Formula & Space group & Method & Result \\
\hline
Cd$_{5}$ZnSTe$_{5}$ & P3m1 & PET-OMat-S (machine-learned potential) & cell volume V 401.0 Å³; number of atoms in the cell 12; volume per atom 33.42 Å³ \\
CuCoMnF6 & P-31c & PBE+U & unit cell volume 221.9 Å³; number of formula units Z 2 \\
Ca$_{5}$Bi$_{3}$ & P6$_{3}$/mcm & r2SCAN+rVV10 & cell volume (Z = 2) 512.5 Å³ \\
MoAl & Pm-3m & HSEsol & unit cell volume (2 atoms) 29.25 Å³ \\
BiAlPAs & P3m1 & SevenNet-0 (machine-learned potential) & unit cell volume 332.8 Å³; number of atoms in the cell 12 \\
Mg$_{2}$SbP$_{3}$ & Cmc2$_{1}$ & DFT-HSE06 & unit-cell volume (24 atoms) 595.2 Å³; volume per atom 24.80 Å³ \\
Ag$_{2}$PbO$_{2}$ & C2/c & DFT-PBE & cell volume V (20 atoms) 373.4 Å³ \\
CaC2-III & C2/m & DFT-r2SCAN & cell volume 194.8 Å³; number of atoms in the cell 12 \\
Ir$_{2}$GaB$_{2}$ & I4/mmm & DFT-r2SCAN & volume of the unit cell (10 atoms) 114.9 Å³ \\
BaVS$_{3}$ & C2/c & DFT-r2SCAN & volume of the unit cell 934.0 Å³; number of atoms in the cell 40 \\
CdSn5S6 & Cmm2 & rev-vdW-DF2 & cell volume V 599.3 Å³; number of formula units Z 2 \\
HfC & R3m & DFT-PBE & unit cell volume (hexagonal axes) 1050 Å³; number of atoms in the cell 66 \\